Computed values

Sr2TeI2 (#166) by r2SCAN+rVV10 → volume of the conventional unit cell (hexagonal axes) 628.0 Å³, number of atoms in the cell 15, volume per atom 41.87 Å³
Al5NP3As (#44) by PBEsol → volume of the conventional unit cell 365.9 Å³, number of atoms in the cell 20
In7P3As4 (#160) by PBEsol → volume of the conventional unit cell (hexagonal axes) 1133 Å³, number of formula units Z 3
TaMoS4 (#6) by PBE+D3(BJ) → volume of the conventional unit cell 106.6 Å³, number of formula units Z 1, volume per atom 17.77 Å³
Mg2ZrS4 (#63) by r²SCAN → volume of the conventional unit cell 527.5 Å³, number of formula units Z 4, volume per atom 18.84 Å³
TaV3O8 (#148) by MACE-MPA-0 (machine-learned potential) (remark: doubtful: it relaxed to a cell whose proportions differ from the given one's by over 8%) → volume of the conventional unit cell (hexagonal axes, Z = 3) 360.2 Å³
Rb2NaInI4 (#10) by vdW-DF2 → volume of the conventional unit cell 376.4 Å³, number of atoms in the cell 8
CuGeVO4 (Cmcm) by PBE+U → volume of the conventional unit cell (28 atoms) 315.6 Å³
LaYAu2 (#38) by r²SCAN → volume of the conventional unit cell (Z = 2) 206.0 Å³
YNi6P4 (#187) by PBEsol → volume of the conventional unit cell (Z = 1) 131.7 Å³, volume per atom 11.98 Å³
CdPt2 (Fd-3m) by PBE → volume of the conventional unit cell (Z = 8) 434.5 Å³, volume per atom 18.10 Å³
Sr2Ag2TiSe5 (#12) by r²SCAN → volume of the conventional unit cell 487.8 Å³, number of atoms in the cell 20
InGaAlP3 (#156) by GFN1-xTB (tight binding) → volume of the conventional unit cell 138.6 Å³, number of atoms in the cell 6, volume per atom 23.10 Å³
SnSi2O6 (C222) by PET-MAD-S 1.6 (machine-learned potential) → volume of the conventional unit cell 291.1 Å³, number of formula units Z 2
Ni2Rh (Immm) by PBE → volume of the conventional unit cell 73.02 Å³, number of atoms in the cell 6
CsLi3Ta4Se12 (Im-3) by PBEsol → volume of the conventional unit cell 888.8 Å³, number of formula units Z 2